Simulation summary

Calculations on rock-salt LiI with r²SCAN yield a total magnetic moment per formula unit of 0.00 μB. Calculations on Na₂Pb(CO₃)₂ (R3̄) with r²SCAN yield a magnetic moment of 0.00 μB/formula unit. With r²SCAN, we obtain for YCu₃Ge₂ (I4/mmm) a net magnetic moment of 0.00 μB/formula unit. With vdW-DF, we obtain for Ba₂SrMnO₆ (Fm3̄m) (remark: another spin order may be lower) a net magnetic moment of 1.18 μB per formula unit. With r²SCANh, we obtain for Mg₁₆Sn₁₆BiP₃₁ (C2) a total magnetic moment of 0.00 μB/formula unit. With r²SCAN, we obtain for YThFe2Rh2GeSi3 (P4mm) a net magnetic moment of 5.44 μB/formula unit. With r²SCAN, we obtain for NaLiTeO₄ (P2/m) a magnetic moment of 0.00 μB per formula unit. With r²SCAN+rVV10, we obtain for WSBr (F4̄3m) a magnetic moment of 0.00 μB per formula unit. With r²SCAN, we obtain for Mn₂Fe(CN)₆ (P3̄1m) a net moment of 0.00 μB/formula unit. Calculations on HfW₂O₈ (P2/c) with r²SCANh yield a total magnetic moment of 0.00 μB per formula unit. Calculations on YTa₂NbO₆ (Cm) with r²SCAN yield a magnetic moment of 0.00 μB/formula unit. With r²SCAN, we obtain for ScHfTe₃ (Imm2) a net magnetic moment of 0.00 μB per formula unit. Calculations on Ag₂CdSiO₄ (I4̄) with r²SCAN yield a magnetic moment per formula unit of 0.00 μB. Calculations on Ni2GaAlS5 (P-3m1) with r²SCAN+rVV10 (remark: the magnetic order is undecided) yield a total magnetic moment per formula unit of 2.00 μB. With LDA, we obtain for Fe₂OSe (I4̄m2) (remark: not the ground state; doubtful) a total spin moment of 5.58 μB per formula unit. With r²SCAN, we obtain for Nb2C (Pnnm) a magnetic moment of 0.00 μB per formula unit.